Simulation summary

According to r²SCAN, rhombohedral Bi3S4Cl (space group R3m) has a formation enthalpy of -0.53 eV atom⁻¹.
At the LDA level, tetragonal intermetallic Mg8Ag6AlSn (space group I4/mmm) (remark: doubtful: it includes the strain energy of another functional's geometry) shows a formation enthalpy of -0.20 eV atom⁻¹.